Simulation summary

crystal, space group, method, interband ε2 (0.5 eV), interband ε2 (0.75 eV), interband ε2 (1 eV), interband ε2 (1.25 eV), interband ε2 (1.5 eV), interband ε2 (2 eV)
Y4ZnSeS2, P2/m, r²SCAN, 46, 25, 24, 20, 16, 9.6
Sr2CuRuO6, I4/m, r2SCAN+U, 3.4, 1.5, 0.97, 3.2, 5.1, 5.8